First-principles data

Ca2PtPd intermetallic (No. 123) / PET-OMat-S (machine-learned potential) / volume of the unit cell: 86.42 Å³ / number of formula units Z: 1 / volume per atom: 21.60 Å³
Sr2TiSnO6 (I4/m) / PBE+U / volume of the unit cell (Z = 2): 263.1 Å³